Task: estimate the r2SCAN shifted to the HSE06 gap + SOC result for K3BiS3 (P213).
Answer: onset of direct absorption at 10 per μm 3.10 eV, direct absorption at 589 nm 0.00 per μm and efficiency of an ideal solar cell 0.5 μm thick by direct absorption 4.1 %

Task: estimate the r2SCAN shifted to the HSE06 gap result for Li3Mg2ReO6 (C2/m, #12).
Answer: onset of direct absorption at 10 per μm 1.82 eV and efficiency of an ideal solar cell 0.5 μm thick by direct absorption 14.6 %

Q: What does r2SCAN+U shifted to the HSE06 gap give for Sr3LaCr2O8 (Amm2, #38)?
A: The onset of direct absorption at 10 per μm is 1.98 eV and the efficiency of an ideal solar cell 0.5 μm thick by direct absorption is 19.1 %.

Task: estimate the r2SCAN shifted to the HSE06 gap result for Cd2Ta2O7 (Fd-3m).
Answer: onset of direct absorption at 10 per μm 4.90 eV, direct absorption at 589 nm 0.00 per μm and efficiency of an ideal solar cell 0.5 μm thick by direct absorption 0.0 %